Task: estimate the HSE06 hybrid DFT result for ZnPdO2 [P4_2/mmc].
Answer: net magnetic moment 0.00 μB per formula unit

Task: estimate the r²SCAN+rVV10 result for kagome-staircase nickel orthovanadate.
Answer: magnetic moment 0.00 μB/formula unit

Task: estimate the r2SCAN meta-GGA result for CaCr4C4 [I4/m].
Answer: magnetic moment 3.0 μB per formula unit

Q: What does r2SCAN meta-GGA give for NiRh6Ir5 [Cmmm]?
A: The magnetic moment is 0.00 μB per formula unit.

Task: estimate the HSE06 hybrid DFT result for CdIn2GeP4 [Pmn21].
Answer: magnetic moment 0.00 μB per formula unit

Q: What does DFT-LDA give for VNbSe4 [P2_1/c] (remark: another spin order may be lower)?
A: The magnetic moment is 1.67 μB/formula unit.

Q: What does r²SCAN+rVV10 give for Ba2CuO2Cl [R-3m]?
A: The magnetic moment is 0.00 μB per formula unit.

Q: What does r2SCAN meta-GGA give for RbKSiF6 [F-43m]?
A: The total magnetization per formula unit is 0.00 μ_B.